{"formula": "TaNbCN", "sg": "P3m1", "xc": "PET-MAD-S 1.6 (machine-learned potential)", "unit cell volume (Z = 1) [Å³]": 54.45, "volume per atom [Å³]": 13.61}